K2SrSnTe4 (I-42m)
functional: MS1
volume of the unit cell (Z = 2): 614.1 Å³

La4Ni3O10 (Cmce)
functional: HSEsol
volume of the unit cell (Z = 4): 802.4 Å³

WC-type niobium nitride
functional: DFT (PBEsol)
unit cell volume (Z = 1): 21.31 Å³

La-Ga-Sn compound La4Ga3Sn (Pmm2)
functional: optPBE-vdW
cell volume V: 235.7 Å³
number of formula units Z: 1